DFT (r2SCAN) run on Ni2Sn in P63/mmc, interstitial B finished: single-atom boron binding energy in the host = -0.72 eV, volume change on inserting one B atom = 12.1 Å3, change in total cell magnetisation on addition of one boron atom = 0.00 μ_B